With r2SCAN meta-GGA, we obtain for Au2 Ca1 Mg2 in I4/mmm a states at the Fermi level per eV per atom of its element (Ca 3d) of 0.48 and a states at the Fermi level per eV per atom of its element (Au 5d) of 0.044.
Calculations on Cu1 Ir1 Y2 in Fm-3m with r2SCAN meta-GGA yield a states at the Fermi level per eV per atom of its element (Y 4d) of 0.60, a states at the Fermi level per eV per atom of its element (Ir 5d) of 0.37 and a states at the Fermi level per eV per atom of its element (Cu 3d) of 0.11.
With r2SCAN meta-GGA, we obtain for LaPdCuAu in R3m a states at the Fermi level per eV per atom of its element (La 5d) of 0.57, a states at the Fermi level per eV per atom of its element (La 4f) of 0.057, a states at the Fermi level per eV per atom of its element (Pd 4d) of 0.12, a states at the Fermi level per eV per atom of its element (Cu 3d) of 0.093 and a states at the Fermi level per eV per atom of its element (Au 5d) of 0.053.
Calculations on Mg2CuAu4Sn in R-3m with r2SCAN meta-GGA yield a states at the Fermi level per eV per atom of its element (Cu 3d) of 0.098, a states at the Fermi level per eV per atom of its element (Au 5d) of 0.058, a states at the Fermi level per eV per atom of its element (Sn 5s) of 0.079 and a states at the Fermi level per eV per atom of its element (Sn 5p) of 0.44.
With r2SCAN meta-GGA, we obtain for Y10Ge3Te3 in P-62m a states at the Fermi level per eV per atom of its element (Y 4d) of 0.75, a states at the Fermi level per eV per atom of its element (Ge 4s) of 0.006, a states at the Fermi level per eV per atom of its element (Ge 4p) of 0.093, a states at the Fermi level per eV per atom of its element (Te 5s) of 0.009 and a states at the Fermi level per eV per atom of its element (Te 5p) of 0.060.
Calculations on Ag6 Ga3 Mg2 in P-1 with r2SCAN meta-GGA yield a states at the Fermi level per eV per atom of its element (Ag 4d) of 0.043, a states at the Fermi level per eV per atom of its element (Ga 4s) of 0.083 and a states at the Fermi level per eV per atom of its element (Ga 4p) of 0.42.
With r2SCAN meta-GGA, we obtain for Bi2 Ge1 Ti6 in P-62m a states at the Fermi level per eV per atom of its element (Ti 3d) of 0.81, a states at the Fermi level per eV per atom of its element (Ge 4s) of 0.003, a states at the Fermi level per eV per atom of its element (Ge 4p) of 0.062, a states at the Fermi level per eV per atom of its element (Bi 6s) of 0.003 and a states at the Fermi level per eV per atom of its element (Bi 6p) of 0.039.
Calculations on CaNiAl4 in Pmma with r2SCAN meta-GGA yield a states at the Fermi level per eV per atom of its element (Ca 3d) of 0.24, a states at the Fermi level per eV per atom of its element (Ni 3d) of 0.24 and a states at the Fermi level per eV per atom of its element (Al 3p) of 0.13.
Calculations on Cr1 La1 Sb3 in Pbcm with r²SCAN+rVV10 yield a states at the Fermi level per eV per atom of its element (La 5d) of 0.37, a states at the Fermi level per eV per atom of its element (La 4f) of 0.091, a states at the Fermi level per eV per atom of its element (Cr 3d) of 0.54, a states at the Fermi level per eV per atom of its element (Sb 5s) of 0.038 and a states at the Fermi level per eV per atom of its element (Sb 5p) of 0.31.
Calculations on TaAlGe in C2/c with r2SCAN meta-GGA yield a states at the Fermi level per eV per atom of its element (Ta 5d) of 0.61, a states at the Fermi level per eV per atom of its element (Al 3p) of 0.15, a states at the Fermi level per eV per atom of its element (Ge 4s) of 0.022 and a states at the Fermi level per eV per atom of its element (Ge 4p) of 0.064.
With r2SCAN meta-GGA, we obtain for W2P3 in C2/m a states at the Fermi level per eV per atom of its element (W 5d) of 0.50 and a states at the Fermi level per eV per atom of its element (P 3p) of 0.13.
Calculations on La2TiZnAs2O2 in P-4m2 with r2SCAN meta-GGA yield a states at the Fermi level per eV per atom of its element (O 2p) of 0.032.
With r2SCAN meta-GGA, we obtain for CsCl-type AuZn a states at the Fermi level per eV per atom of its element (Au 5d) of 0.053 and a states at the Fermi level per eV per atom of its element (Zn 3d) of 0.005.
With r²SCAN+U, we obtain for Cu1 Fe2 O9 Sr3 in P-3m1 a states at the Fermi level per eV per atom of its element (Sr 4d) of 0.021, a states at the Fermi level per eV per atom of its element (Cu 3d) of 0.18, a states at the Fermi level per eV per atom of its element (Fe 3d) of 0.11 and a states at the Fermi level per eV per atom of its element (O 2p) of 0.51.
With r2SCAN meta-GGA, we obtain for Heusler ScNi₂Sn in Fm-3m a states at the Fermi level per eV per atom of its element (Sc 3d) of 0.48, a states at the Fermi level per eV per atom of its element (Ni 3d) of 0.62, a states at the Fermi level per eV per atom of its element (Sn 5s) of 0.028 and a states at the Fermi level per eV per atom of its element (Sn 5p) of 0.37.
Calculations on Al2 Hf3 N1 Ni1 in Fd-3m with r2SCAN meta-GGA yield a states at the Fermi level per eV per atom of its element (Hf 5d) of 0.39, a states at the Fermi level per eV per atom of its element (Ni 3d) of 0.15, a states at the Fermi level per eV per atom of its element (Al 3p) of 0.075 and a states at the Fermi level per eV per atom of its element (N 2p) of 0.031.
Calculations on Ca2Cu3Ge5 in Ibam with r2SCAN meta-GGA yield a states at the Fermi level per eV per atom of its element (Ca 3d) of 0.16, a states at the Fermi level per eV per atom of its element (Cu 3d) of 0.090, a states at the Fermi level per eV per atom of its element (Ge 4s) of 0.036 and a states at the Fermi level per eV per atom of its element (Ge 4p) of 0.26.
With r2SCAN meta-GGA, we obtain for Al2 Ga1 Sr1 Zn1 in Imm2 a states at the Fermi level per eV per atom of its element (Sr 4d) of 0.30, a states at the Fermi level per eV per atom of its element (Zn 3d) of 0.010, a states at the Fermi level per eV per atom of its element (Ga 4s) of 0.015, a states at the Fermi level per eV per atom of its element (Ga 4p) of 0.26 and a states at the Fermi level per eV per atom of its element (Al 3p) of 0.20.
Calculations on Bi2 N2 Th3 in C2/m with r²SCAN+rVV10 yield a states at the Fermi level per eV per atom of its element (Th 6d) of 0.024, a states at the Fermi level per eV per atom of its element (Th 5f) of 0.012, a states at the Fermi level per eV per atom of its element (Bi 6s) of 0.00, a states at the Fermi level per eV per atom of its element (Bi 6p) of 0.033 and a states at the Fermi level per eV per atom of its element (N 2p) of 0.001.
With r2SCAN meta-GGA, we obtain for Ga2 Ge1 La8 in C2/m a states at the Fermi level per eV per atom of its element (La 5d) of 0.97, a states at the Fermi level per eV per atom of its element (La 4f) of 0.10, a states at the Fermi level per eV per atom of its element (Ga 4s) of 0.022, a states at the Fermi level per eV per atom of its element (Ga 4p) of 0.25, a states at the Fermi level per eV per atom of its element (Ge 4s) of 0.023 and a states at the Fermi level per eV per atom of its element (Ge 4p) of 0.23.
Calculations on Au2 Ba8 Ir1 Pt1 in P2/m with r2SCAN meta-GGA yield a states at the Fermi level per eV per atom of its element (Ba 5d) of 0.45, a states at the Fermi level per eV per atom of its element (Ir 5d) of 0.12, a states at the Fermi level per eV per atom of its element (Pt 5d) of 0.049 and a states at the Fermi level per eV per atom of its element (Au 5d) of 0.014.
Calculations on Fe4 Ga1 V1 in C2/m with r2SCAN meta-GGA yield a states at the Fermi level per eV per atom of its element (V 3d) of 0.75, a states at the Fermi level per eV per atom of its element (Fe 3d) of 0.52, a states at the Fermi level per eV per atom of its element (Ga 4s) of 0.061 and a states at the Fermi level per eV per atom of its element (Ga 4p) of 0.17.
With r²SCAN+rVV10, we obtain for As1 Bi2 Y3 in I4/mmm a states at the Fermi level per eV per atom of its element (Y 4d) of 0.14, a states at the Fermi level per eV per atom of its element (Bi 6s) of 0.001, a states at the Fermi level per eV per atom of its element (Bi 6p) of 0.10, a states at the Fermi level per eV per atom of its element (As 4s) of 0.00 and a states at the Fermi level per eV per atom of its element (As 4p) of 0.047.
Calculations on Au1 Mg4 Pt2 Rh1 in R-3m with r2SCAN meta-GGA yield a states at the Fermi level per eV per atom of its element (Rh 4d) of 0.94, a states at the Fermi level per eV per atom of its element (Pt 5d) of 0.35 and a states at the Fermi level per eV per atom of its element (Au 5d) of 0.14.
Calculations on C1 Pd1 Zr2 in Cmcm with r2SCAN meta-GGA yield a states at the Fermi level per eV per atom of its element (Zr 4d) of 0.75, a states at the Fermi level per eV per atom of its element (Pd 4d) of 0.23 and a states at the Fermi level per eV per atom of its element (C 2p) of 0.089.
With r2SCAN meta-GGA, we obtain for Ba1 F11 Ta2 in Ibam a states at the Fermi level per eV per atom of its element (Ba 5d) of 0.005, a states at the Fermi level per eV per atom of its element (Ta 5d) of 0.35 and a states at the Fermi level per eV per atom of its element (F 2p) of 0.016.
Calculations on B4 Ni1 Yb1 in Pbam with r2SCAN meta-GGA yield a states at the Fermi level per eV per atom of its element (Yb 5d) of 0.15, a states at the Fermi level per eV per atom of its element (Yb 4f) of 0.91, a states at the Fermi level per eV per atom of its element (Ni 3d) of 0.43 and a states at the Fermi level per eV per atom of its element (B 2p) of 0.12.
With r2SCAN meta-GGA, we obtain for Sc2RuRh in P4/mmm a states at the Fermi level per eV per atom of its element (Sc 3d) of 0.41, a states at the Fermi level per eV per atom of its element (Ru 4d) of 0.29 and a states at the Fermi level per eV per atom of its element (Rh 4d) of 0.29.
With r2SCAN meta-GGA, we obtain for Al2 Sc3 Zn7 in R-3m a states at the Fermi level per eV per atom of its element (Sc 3d) of 1.61, a states at the Fermi level per eV per atom of its element (Zn 3d) of 0.018 and a states at the Fermi level per eV per atom of its element (Al 3p) of 0.39.
With r2SCAN meta-GGA, we obtain for Cr1 Mn1 Ti1 V1 in P4mm a states at the Fermi level per eV per atom of its element (Ti 3d) of 0.82, a states at the Fermi level per eV per atom of its element (V 3d) of 0.45, a states at the Fermi level per eV per atom of its element (Cr 3d) of 0.70 and a states at the Fermi level per eV per atom of its element (Mn 3d) of 0.70.
With r2SCAN meta-GGA, we obtain for Cr1 Pd2 Rh1 in P4/mmm a states at the Fermi level per eV per atom of its element (Cr 3d) of 1.07, a states at the Fermi level per eV per atom of its element (Rh 4d) of 1.73 and a states at the Fermi level per eV per atom of its element (Pd 4d) of 0.90.
Calculations on BaCo2Al3 in Cmcm with r2SCAN meta-GGA yield a states at the Fermi level per eV per atom of its element (Ba 5d) of 0.59, a states at the Fermi level per eV per atom of its element (Co 3d) of 0.79 and a states at the Fermi level per eV per atom of its element (Al 3p) of 0.32.